We ran r2SCAN on Al2NP (Pmc2_1) (ε_biax = -3% in the (010) plane) and found that its first-shell Al bond distance (max.) is 1.947 angstrom and its out-of-plane strain normal to (010) is 2.325 %.